Simulation summary

Within r2SCAN+U+rVV10, Ni5(TeO3)4Cl2 (C2/c, #15) is found to have a maximum local magnetic moment of 1.70 Bohr magnetons, a net magnetization of 0.00 T and an energy change from FM to the most stable non-FM ordering of -7 meV per magnetic atom.